First-principles data

MnPaI6 in C2/m was studied in HSE06, where its magnitude of the largest Mn magnetic moment within atomic spheres equals 4.62 Bohr magnetons and its magnitude of the largest Pa magnetic moment within atomic spheres equals 1.02 Bohr magnetons.
Within HSE06, PaMo2O8 in Cm is found to have a magnitude of the largest Mo magnetic moment within atomic spheres of 0.38 Bohr magnetons.